half-Heusler NbCoSb in F4̄3m, #216 by r2SCAN → unit-cell volume (Z = 4) 210.4 Å³
LiC₆ in P6₃/mmc, #194 by r2SCAN → unit-cell volume (14 atoms) 118.3 Å³
TiFe3N in P4/nmm by r2SCAN → unit-cell volume (10 atoms) 110.4 Å³
Mg₂CuGaSe₄ in Aem2, #39 by HSE06 → unit-cell volume 780.5 Å³, number of formula units Z 4
hexagonal close-packed Y by PBE → unit-cell volume 66.12 Å³, number of atoms in the cell 2, volume per atom 33.06 Å³
rocksalt HfN in Fm3̄m, #225 by PBE → unit-cell volume 93.78 Å³, number of atoms in the cell 8, volume per atom 11.72 Å³
Na₂CrGe₃O₉ in P1, #1 by PBE+U → unit-cell volume 393.0 Å³, number of formula units Z 2, volume per atom 13.10 Å³
Lu2Se2S in Immm by HSE06+D3 → unit-cell volume (10 atoms) 247.8 Å³, volume per atom 24.78 Å³
Ti₂OF₅ in Imm2, #44 by BEEF-vdW → unit-cell volume 240.3 Å³, number of atoms in the cell 16, volume per atom 15.02 Å³
SbS in P63/mmc by LDA → unit-cell volume (4 atoms) 84.96 Å³, volume per atom 21.24 Å³
LaTaN2S in P3m1 by r2SCAN+rVV10 → unit-cell volume 80.40 Å³, number of formula units Z 1
NaRhPb₂ in Cmcm, #63 by r2SCAN → unit-cell volume (Z = 4) 379.8 Å³, volume per atom 23.74 Å³